Simulation summary

BeMgSe2 [P2/m] / r2SCAN+rVV10 / net magnetic moment: 0.00 μB/formula unit
anatase TiO2 [I4_1/amd] / r2SCANh / total magnetic moment per formula unit: 0.00 μB
RhSrBaO4 [I4mm] / PBEsol / net magnetic moment per f.u.: 0.42 μ_B
Pt3Mg2O8 [R-3m] / r2SCAN / net moment: 0.00 μB/formula unit
RuHfLaKO6 [F-43m] / PBEsol (remark: another spin order may be lower) / total magnetic moment: 2.00 μB/formula unit
KFeZr2O6 [Amm2] / PBEsol (remark: not the ground state) / magnetic moment per formula unit: 5.0 μB
Zn2HgO3 [Cmc2_1] / r2SCAN+rVV10 / net moment per formula unit: 0.00 μB
Lu2LaO4Cl [Cmcm] / PBE / net magnetic moment: 0.00 μB per formula unit
AlNa4NH4 [P4/mmm] / r2SCAN+rVV10 / magnetic moment per formula unit: 0.00 μB
Zr6N [R-3] / r2SCAN / magnetic moment: 0.00 μB/formula unit
CeLa2Tl3S6 [C2/m] / r2SCAN+rVV10 / magnetic moment: 1.00 μB per formula unit
Zn8Al8BiAs7S8 [R3m] / r2SCANh / total spin moment: 0.00 μB/formula unit